crystal	space group	theory	remark	result
KSrSc₆Au₈Ge₈	P3	a learned potential, harmonic, at constant volume, without any electrons' part, on a structure that the potential relaxed and DFT didn't	-	harmonic heat capacity at 298 K by a learned potential 571 J/(mol K)
La₃AlVS₇	P6₃	DFT-r2SCAN	-	heat capacity at 50 K and constant volume 67 J/(mol K); heat capacity at 100 K and constant volume 160 J/(mol K); heat capacity at 200 K and constant volume 244 J/(mol K); heat capacity at 298 K and constant volume 271 J/(mol K); heat capacity at 600 K and constant volume 292 J/(mol K); heat capacity at 1000 K and constant volume 296 J/(mol K)
CaPd₅Si₂	Immm	DFT-r2SCAN	-	ΔE_hull 28 meV atom⁻¹; cohesive energy of the solid 4.73 eV/atom; DOS(EF) 0.37 per eV per atom; unrenormalised electronic heat capacity coefficient 6.96 mJ/(mol K²); density 7.86 g/cm^3
Ba₂CeScO₆	I4/m	DFT-r2SCAN	-	ΔE_hull 72 meV atom⁻¹; cohesive energy of the solid 6.13 eV/atom; DOS(EF) 0.55 per eV per atom; unrenormalised electronic heat capacity coefficient 12.9 mJ/(mol K²); density 5.87 g/cm^3
ordered W₀.₅Mo₂.₅Pt	P4̄m2	PBEsol+DMFT	-	coefficient of the T-linear term in the electronic heat capacity 10.904 mJ/(mol K²)
AuGa₃O₆	P2/m	PET-MAD, harmonic, on a structure that the potential relaxed and DFT didn't	-	upper edge divided by lower edge of the lowest-frequency gap in the phonon spectrum computed with a machine-learning force field (1 without a gap) 1.06; zero-point vibrational energy (ZPVE) from a machine-learning interatomic potential 69.7 meV atom⁻¹; vibrational entropy at 298 K by a learned potential 196 J/(mol K)
orthorhombic perovskite CsCaI₃	-	r2SCAN+rVV10	-	vibrational contribution to the entropy at 50 K 78.0 J/(mol K); vibrational contribution to the entropy at 100 K 146.0 J/(mol K); vibrational contribution to the entropy at 200 K 226.0 J/(mol K); vibrational contribution to the entropy at 298 K 274.5 J/(mol K); vibrational contribution to the entropy at 600 K 361.0 J/(mol K); vibrational contribution to the entropy at 1000 K 424.5 J/(mol K)
MoMnAl	I4mm	DFT-r2SCAN	-	ΔE_hull 134 meV atom⁻¹; cohesive energy of the solid 4.28 eV/atom; DOS(EF) 0.71 per eV per atom; unrenormalised electronic heat capacity coefficient 5.04 mJ/(mol K²); density 6.81 g/cm^3
MgMn₅Pd₆	Cmmm	DFT-r2SCAN	-	ΔE_hull 15 meV atom⁻¹; cohesive energy of the solid 4.10 eV/atom; DOS(EF) 0.15 per eV per atom; unrenormalised electronic heat capacity coefficient 4.3 mJ/(mol K²); density 8.71 g/cm^3
amorphous C₉₅H₅ (ρ = 3.389 g/cm³)	-	r2SCAN+rVV10	a learned potential made the glass; the glass is under strong stress	S_vib at T = 300 K 0.346 k_B per atom; zero-point energy per atom 188 meV atom⁻¹
Ag3CdBeIn3Te8	P-4	a learned potential, harmonic, at constant volume, on a structure that the potential relaxed and DFT didn't	-	harmonic heat capacity at 298 K by a learned potential 382 J/(mol K)
Ga₂AlP₂As	Cm	DFT-r2SCAN	-	lowest zone-center optical phonon frequency (negative if imaginary) 95.53 cm^-1; mean coefficient of linear thermal expansion at T = 300 K 4.522 10⁻⁶/K; Gruneisen gamma at 300 K 0.665; Cp at 300 K 131.10 J/(mol K); S(298.15 K) 157.08 J/(mol K)